DFT results

DFT-PBEsol run on filled skutterudite CeFe4P12 finished: site-resolved spin magnetic moment of Ce = 0.00 μB